| Compound | Space group | Theory | Result |
|---|---|---|---|
| SrCaF4 | P4/mmm, No. 123 | PBE | unit cell volume 92.71 Å³; number of formula units Z 1 |
| GeH4 | I-43m, No. 217 | SCAN+rVV10 | cell volume (Z = 2) 138.3 Å³ |
| YGaO3 | R3c | r²SCAN | unit cell volume (hexagonal axes) 335.7 Å³; number of formula units Z 6; volume per atom 11.19 Å³ |
| GeSi3 | R3m | r²SCAN | volume of the conventional unit cell (hexagonal axes) 497.4 Å³; number of formula units Z 6 |
| CuAuIn | Imma, No. 74 | r²SCAN | unit cell volume 230.0 Å³; number of atoms in the cell 12; volume per atom 19.16 Å³ |
| SrRhO6Br | P312, No. 149 | PBEsol | volume of the unit cell 120.8 Å³; number of atoms in the cell 9 |
| WSi2O7 | C2, No. 5 | r2SCAN+rVV10 | volume of the unit cell 2027 Å³; number of formula units Z 16 |
| LiZrIrSn | F-43m, No. 216 | mBEEF | conventional cell volume (Z = 4) 262.7 Å³ |
| Cd2ZnSe3 | Cmc2_1, No. 36 | Stillinger-Weber (force field) | cell volume V 622.6 Å³; number of atoms in the cell 24 |
| FeAl | P21/m | r²SCAN | unit cell volume (Z = 4) 101.7 Å³; volume per atom 12.71 Å³ |
| La2NiGaO6 | C2/m, No. 12 | r2SCAN+U | unit cell volume 233.4 Å³; number of formula units Z 2; volume per atom 11.67 Å³ |
| La2PdCdSb2O2 | P-4m2 | PBEsol | cell volume V (Z = 1) 170.3 Å³ |
| ZrMoTeO8 | P3m1, No. 156 | PBE+D3(BJ) | conventional cell volume 185.3 Å³; number of atoms in the cell 11; volume per atom 16.85 Å³ |
| ScCoGa | Pnma, No. 62 | r²SCAN | volume of the unit cell (Z = 4) 185.0 Å³ |
| Tl5VO5 | I-4, No. 82 | r2SCAN+rVV10 | cell volume V (22 atoms) 469.3 Å³ |
| Th9CN2 | I4/mmm, No. 139 | PBE | unit-cell volume 607.9 Å³; number of atoms in the cell 24 |
| TiSiC2 | R3m, No. 160 | r²SCAN | unit cell volume (hexagonal axes) 140.7 Å³; number of formula units Z 3; volume per atom 11.72 Å³ |
| K5AuI4 | C2/m, No. 12 | r²SCAN | volume of the conventional unit cell (Z = 2) 863.5 Å³ |
| C10H15NO3 | P2_1, No. 4 | r2SCAN+rVV10 | unit-cell volume (Z = 2) 438.5 Å³; volume per atom 7.560 Å³ |
| Sc3Cu4Ge4 | Immm, No. 71 | r²SCAN | volume of the conventional unit cell (22 atoms) 346.1 Å³ |
| ZnSiO3 | R3m, No. 160 | MACE-MPA-0+D3(BJ) (machine-learned potential) | unit cell volume (hexagonal axes) 143.9 Å³; number of formula units Z 3; volume per atom 9.592 Å³ |
| CuGa2Te4 | P-42m, No. 111 | MACE-MPA-0 (machine-learned potential) | unit cell volume (7 atoms) 213.1 Å³ |
| RbK2LiI4 | Cmcm, No. 63 | r2SCAN+rVV10 | conventional cell volume 1332 Å³; number of formula units Z 4 |
| Co | Fm-3m | PBE | conventional cell volume 43.36 Å³; number of atoms in the cell 4 |